DFT results

r2SCAN+rVV10 run on C₁₂H₁₅Cl₂NO₂S (No. 9) finished: energy separation between the two highest valence bands = 0.00 eV
r2SCAN+rVV10 run on HgTl₂SiS₄ (No. 121) finished: energy separation between the two highest valence bands = 0.42 eV
r2SCAN+rVV10 run on KIBr₆ (No. 1) finished: energy separation between the two highest valence bands = 0.20 eV
r2SCAN+rVV10 run on Zn₂P₂S₆ (No. 148) finished: energy separation between the two highest valence bands = 0.35 eV
r2SCAN+rVV10 run on C₁₁H₁₁ClN₂O₄ (No. 4) finished: energy separation between the two highest valence bands = 0.00 eV
r2SCAN+rVV10 run on Ag(C6H4N2)2(NO3) (C2) finished: energy separation between the two highest valence bands = 0.80 eV
r2SCAN meta-GGA run on paracostibite (CoSbS) finished: energy separation between the two highest valence bands = 0.00 eV
r2SCAN+rVV10 run on AcCl₃ (No. 176) finished: energy separation between the two highest valence bands = 0.00 eV